Simulation summary

MACE-MPA-0 (machine-learned potential) run on InAlAs2 (space group Amm2) finished: conventional cell volume (8 atoms) = 169.2 Å³